Calculations on BaTiWCo2SiAs2 (#156) (temperature: 300) with Boltzmann equation in PET-MAD, on a structure that the potential relaxed and DFT didn't yield a coherence (tunnelling) conductivity normalised to total κ_L at 300 K (BTE, MLIP force constants) of 0.93 %, a 4-phonon scattering normalised by total scattering for heat-transporting modes at 300 K (phonon Boltzmann equation, MLFF) of 3.2 %, a Λ_50 at 300 K (phonon BTE, MLIP) of 31.6 nm, an a-axis lattice thermal conductivity at 300 K (BTE, machine-learned potential) of 8.41 W m-1 K-1, a lattice thermal conductivity along the b axis at 300 K from the Boltzmann transport equation with a machine-learning potential of 8.41 W m-1 K-1 and a c-axis lattice thermal conductivity at 300 K from the Boltzmann transport equation with a machine-learned potential of 3.42 W m-1 K-1.